{"compound": "Mo3Co8Al", "space_group": "R3m", "method": "PET-OMat-S (machine-learned potential)", "cell volume V (hexagonal axes, Z = 3) [Å³]": 429.3, "volume per atom [Å³]": 11.93}
{"compound": "hcp gold", "space_group": "#194", "method": "EAM (force field)", "cell volume V (2 atoms) [Å³]": 34.06}
{"compound": "RbVOBr₃Cl", "space_group": "#1", "method": "DFT-PBEsol", "cell volume V [Å³]": 192.6, "number of atoms in the cell": 7}
{"compound": "KYSiS₄", "space_group": "#4", "method": "DFT-r2SCAN", "cell volume V [Å³]": 347.6, "number of atoms in the cell": 14}
{"compound": "NaAgPo", "space_group": "#129", "method": "SOGGA", "cell volume V [Å³]": 156.1, "number of formula units Z": 2, "volume per atom [Å³]": 26.02}
{"compound": "Mg₃Pd", "space_group": "#194", "method": "EAM (force field)", "cell volume V [Å³]": 178.2, "number of atoms in the cell": 8}
{"compound": "Fe₂VSe₃", "space_group": "#11", "method": "DFT-r2SCAN", "cell volume V [Å³]": 256.6, "number of atoms in the cell": 12}
{"compound": "CaZn2P2", "space_group": "P-3m1", "method": "B3LYP", "cell volume V [Å³]": 100.2, "number of atoms in the cell": 5}
{"compound": "MgTi₃₆SnSi₁₆N₁₈", "space_group": "#187", "method": "DFT-r2SCAN", "cell volume V (72 atoms) [Å³]": 894.2}
{"compound": "Zr₂N₂ClBr", "space_group": "#160", "method": "DFT (LDA)", "cell volume V (hexagonal axes) [Å³]": 309.3, "number of formula units Z": 3}
{"compound": "CoZnTe₂", "space_group": "#156", "method": "MACE-MPA-0 (machine-learned potential)", "cell volume V (4 atoms) [Å³]": 107.0, "volume per atom [Å³]": 26.75}
{"compound": "CsSnICl₂", "space_group": "#127", "method": "r2SCAN+rVV10", "cell volume V [Å³]": 368.5, "number of atoms in the cell": 10}
{"compound": "MgHg2SSe2", "space_group": "Cmc21", "method": "PET-OMAD-S (machine-learned potential)", "cell volume V (Z = 4) [Å³]": 637.2}
{"compound": "BaSrMg₂", "space_group": "#123", "method": "DFT-HSE06", "cell volume V [Å³]": 159.0, "number of formula units Z": 1, "volume per atom [Å³]": 39.76}
{"compound": "BaBe₂Ge₂O₇", "space_group": "#31", "method": "DFT-r2SCAN", "cell volume V [Å³]": 284.2, "number of formula units Z": 2, "volume per atom [Å³]": 11.84}
{"compound": "K2Pt3Sb", "space_group": "P-1", "method": "r2SCAN+rVV10", "cell volume V (12 atoms) [Å³]": 300.2}
{"compound": "YNbO₄ (yttrium niobate)", "space_group": "#44", "method": "PET-OMat-S (machine-learned potential)", "cell volume V (Z = 2) [Å³]": 270.0}
{"compound": "tetragonal perovskite lead titanate", "method": "DFT-r2SCAN", "cell volume V [Å³]": 66.24, "number of atoms in the cell": 5}
{"compound": "AlSe2", "space_group": "P-3m1", "method": "rev-vdW-DF2", "cell volume V (3 atoms) [Å³]": 62.65}
{"compound": "FeV(PO4)2(OH)2", "space_group": "P-1", "method": "r2SCAN+U", "cell volume V [Å³]": 162.7, "number of atoms in the cell": 16, "volume per atom [Å³]": 10.17}
{"compound": "Sr₃Hg₃Bi₄", "space_group": "#220", "method": "r2SCAN+rVV10", "cell volume V (Z = 4) [Å³]": 1238}
{"compound": "BaH₂S₄", "space_group": "#4", "method": "rev-vdW-DF2", "cell volume V (42 atoms) [Å³]": 865.2}
{"compound": "Hf₂SiN₄", "space_group": "#227", "method": "PET-MAD-S 1.6 (machine-learned potential)", "cell volume V (Z = 8) [Å³]": 637.4}
{"compound": "HgZnS2", "space_group": "R3m", "method": "HSE06+D3", "cell volume V (hexagonal axes) [Å³]": 263.3, "number of atoms in the cell": 12}
{"compound": "Sr₂Rh₂Ir₃B₄", "space_group": "#22", "method": "DFT-r2SCAN", "cell volume V [Å³]": 635.4, "number of formula units Z": 4, "volume per atom [Å³]": 14.44}
{"compound": "Sr₂FeZnO₆", "space_group": "#225", "method": "DFT-PBEsol", "cell volume V (Z = 4) [Å³]": 459.5, "volume per atom [Å³]": 11.49}
{"compound": "MnNi₅As", "space_group": "#123", "method": "r2SCAN+rVV10", "cell volume V (Z = 1) [Å³]": 83.09}
{"compound": "GeSSe", "space_group": "P3m1", "method": "r2SCAN+D3(BJ)-ATM", "cell volume V (3 atoms) [Å³]": 64.53, "volume per atom [Å³]": 21.51}
{"compound": "GeSiCSn", "space_group": "#25", "method": "SevenNet-0 (machine-learned potential)", "remark": "doubtful: it relaxed to a cell whose proportions differ from the given one's by over 8%", "cell volume V [Å³]": 71.59, "number of formula units Z": 1}
{"compound": "NbMo₂Te₆", "space_group": "#12", "method": "rVV10", "cell volume V (Z = 2) [Å³]": 490.6, "volume per atom [Å³]": 27.25}
{"compound": "C₄H₂N₄S₄", "space_group": "#15", "method": "PET-OMat-S+D3(BJ) (machine-learned potential)", "cell volume V [Å³]": 807.9, "number of formula units Z": 4}
{"compound": "Si₃Ge₅", "space_group": "#215", "method": "PET-OMat-S (machine-learned potential)", "cell volume V [Å³]": 179.1, "number of atoms in the cell": 8}